Simulation summary

Compound, Space group, Case, Theory, Result
triclinic BaAu₂SiS₃Se, "P1, No. 1", -, r2SCAN meta-GGA, me* 0.32 m_0
orthorhombic YCrO₃, "Pnma, No. 62", -, r2SCAN meta-GGA, phonon MFP at 50% of cumulative κL at 300 K from the Boltzmann transport equation with r2SCAN 65.2 nm; four-phonon scattering fraction for heat-carrying modes at 300 K from the Boltzmann transport equation with r2SCAN 5.1 %
rhombohedral Sr₃Pt₇In₂, "R3̄m, No. 166", -, r2SCAN meta-GGA, Sr 4d partial density of states at the Fermi level per eV per Sr atom 0.30; Pt 5d partial density of states at the Fermi level per eV per Pt atom 0.36; In 5s partial density of states at the Fermi level per eV per In atom 0.071; In 5p partial density of states at the Fermi level per eV per In atom 0.49
tetragonal Sr₂PdAu₃Zn₄, "P4̄m2, No. 115", -, r2SCAN meta-GGA, R at λ = 450 nm 65 %; R at λ = 550 nm 69 %; R at λ = 633 nm 71 %; R at λ = 650 nm 71 %
trigonal BaAcPuO₆, "P3̄1c, No. 163", -, r2SCAN meta-GGA, effective mass of electrons in the (001) plane 11 m_0; effective electron mass in the c direction 17 m_0
tetragonal CsNaAu, "I4/mmm, No. 139", -, r2SCAN meta-GGA, volume per atom 38.0 Å3/atom
tetragonal Sr₂Au₇Sb, "P4̄m2, No. 115", -, r2SCAN meta-GGA, "ε″ (interband, 0.5 eV) 47; ε″ (interband, 0.75 eV) 45; ε″ (interband, 1 eV) 36; ε″ (interband, 1.25 eV) 23; ε″ (interband, 1.5 eV) 18; ε″ (interband, 2 eV) 14"
SrCa3O4, C2/m, -, r2SCAN meta-GGA, formation energy -3.13 eV/atom
Ni12Sn3Si, P4/mmm, -, r2SCAN meta-GGA, product of resistivity and electron mean free path along the least favourable axis 67.9 ×10⁻¹⁶ Ω m²; transport spin polarisation 19 %
monoclinic Sr₂Fe(BO₃)₂, "C2/m, No. 12", -, r2SCAN+U, nearest-neighbour bond length d(B–O) 1.37 Å; nearest-neighbour bond length d(Fe–O) 2.11 Å; nearest-neighbour bond length d(Sr–O) 2.59 Å
ZnCoF6, R-3, at 300 K, r2SCAN+U, frequency at 50% cumulative lattice thermal conductivity for 100 nm grains 71 1/cm; frequency at 90% cumulative lattice thermal conductivity for 100 nm grains 159 1/cm
cubic Cr₂Rh, "Fd3̄m, No. 227", -, r2SCAN meta-GGA, volume per atom 12.1 Å3/atom